First-principles data

[MACE-MPA-0 (machine-learned potential)] ScZnGaC2 [P-4m2]: conventional cell volume = 70.13 Å³, number of formula units Z = 1